Computed values

crystal & symmetry & method & result \\
\hline
AlWC$_{2}$ & P-6m2 & r2SCAN & unit cell volume (4 atoms) 46.08 Å³ \\
Sr$_{2}$ZrSnO$_{6}$ & P4/mbm & r2SCAN & unit cell volume (Z = 2) 272.8 Å³ \\
BaPt & Pm-3m & PBE & unit cell volume (2 atoms) 57.00 Å³ \\
1T-HfS2 & P-3m1 & PBE+D3(BJ) & unit cell volume 64.53 Å³; number of atoms in the cell 3; volume per atom 21.51 Å³ \\
TiRu$_{5}$ & Cmmm & MACE-MPA-0 (machine-learned potential) & unit cell volume 171.3 Å³; number of formula units Z 2 \\
Cd$_{2}$HgZn$_{2}$Te$_{5}$ & R3m & PET-OMAD-S+D3(BJ) (machine-learned potential) & unit cell volume (hexagonal axes) 917.4 Å³; number of formula units Z 3 \\
K2ErTmTe4 & P2/m & r2SCAN+rVV10 & unit cell volume (Z = 1) 273.0 Å³ \\
Mg6Te5Se & C2/m & HSE06 & unit cell volume (24 atoms) 600.8 Å³ \\